Y3RhPd2 (Cmmm); r²SCAN; closest Y–Rh contact distance 2.96 angstrom; closest Y–Pd contact distance 2.99 angstrom